Computed values

Se in C2221, -2% strain applied along the [010] axis by rev-vdW-DF2 -> distance from selenium to the furthest atom in its first coordination sphere 2.517 Å, mean strain normal to the load axis 1.070 %